According to DFT (PBE), CeS (Fm-3m) has a ΔEf of -2.06 eV per atom. In the lab, it shows a formation enthalpy of -459.4 kJ/mol, or -2.381 eV/atom (298 K). At the r2SCAN meta-GGA level, LaGe (P63/mmc) (started as wurtzite) shows a mean density of states in a window of roughly ±0.2 eV centred on EF of 1.500 states/eV per atom and a total energy with respect to the Cmcm structure of 555.8 meV per atom.